At the r2SCAN meta-GGA level, La2TiAu4O2 (space group P21/m, No. 11) shows a cell volume of 343.3 Å³ and a number of formula units Z of 2.
At the r2SCAN meta-GGA level, HP-RbB3O5 shows a cell volume (Z = 8) of 780.5 Å³.
At the r2SCAN+rVV10 level, MgSnAsP (space group Cc, No. 9) shows a cell volume of 416.5 Å³ and a number of atoms in the cell of 16.
According to r2SCAN meta-GGA, NaTa3N5 (space group Cmcm, No. 63) has a cell volume of 423.0 Å³, a number of formula units Z of 4 and a volume per atom of 11.75 Å³.